| Compound | Space group | Method | Remark | Result |
|---|---|---|---|---|
| triclinic InAsS3Se | No. 1 | PBEsol | - | formation energy -0.2 eV/atom |
| monoclinic SrCa2Mg2 | No. 11 | r²SCAN | metallic, and in good metals electrons carry most of the heat | bulk over shear modulus 2.19; longitudinal sound speed 4.16 km/s; transverse sound speed 2.22 km/s; mean sound speed 2.48 km/s; Debye temperature 223 K; minimum lattice thermal conductivity 0.44 W/(m K) |
| monoclinic Rb2CdP2O7 | No. 14 | r²SCAN | - | electrons per atom (filled shells, Rb 4p) 6.0; band centre from the valence band top (filled shells, Rb 4p) -8.53 eV; electrons per atom (filled shells, Cd 4d) 9.9; band centre from the valence band top (filled shells, Cd 4d) -5.99 eV; electrons per atom (filled shells, P 3p) 1.1; band centre from the valence band top (filled shells, P 3p) -4.82 eV |
| CuMnP2Se6 | C2 | r²SCAN+rVV10 | - | layer work function 5.48 eV; layer net moment 4 μB per formula unit; layer thickness between outermost nuclei 3.47 Å; layer spacing in the crystal 6.68 Å; shortest contact between layers 3.89 Å |